Calculations on RbK2(CO3)2 (space group R-3m) with r2SCAN yield a Curie temperature of 34 K.
Calculations on orthorhombic V-Rh-Ir-Pt compound VRhIrPt (space group Pmmm) with r2SCAN yield a Curie temperature of 290 K, a mean field temperature of 351 K, a Curie Weiss temperature of 351 K and a magnon bandwidth of 554 meV.
Calculations on CaAg3Ni4O12 (space group Im-3) with r2SCAN yield a Curie temperature of 470 K, a mean field temperature of 648 K, a Curie Weiss temperature of 648 K and a magnon bandwidth of 954 meV.
With r2SCAN+U+rVV10, we obtain for K6Mn3Br14 (space group P3) a Curie temperature of 21 K, a mean field temperature of 31 K, a Curie Weiss temperature of 18 K, a magnon bandwidth of 9.5 meV, a spin wave stiffness of 21 meV Å² and an exchange stiffness of 0.14 pJ/m.
Calculations on trigonal Sr-Ca-Ni compound SrCaNi$_{3}$ (space group P3m1) with r2SCAN yield a Curie temperature of 100 K, a mean field temperature of 143 K, a Curie Weiss temperature of 142 K and a magnon bandwidth of 316 meV.
Calculations on monoclinic NaTiVF$_{6}$ (sodium titanium vanadium fluoride) (space group C2/c) with r2SCAN+U yield a Curie temperature of 7.5 K, a mean field temperature of 18 K, a Curie Weiss temperature of -11 K, a magnon bandwidth of 9.2 meV, a spin wave stiffness of 8.1 meV Å² and an exchange stiffness of 0.06 pJ/m.
Calculations on orthorhombic Ti-Cr-Mn compound TiCrMn (space group Imma) with r2SCAN yield a Curie temperature of 585 K and a mean field temperature of 791 K.
Experimentally, NaCrS2 (R-3m) has a Curie-Weiss temperature of 37 K. Calculations on O3-type NaCrS$_{2}$ (space group R-3m) with r2SCAN yield a Curie temperature of 33 K, a mean field temperature of 147 K, a Curie Weiss temperature of 147 K and a magnon bandwidth of 43 meV.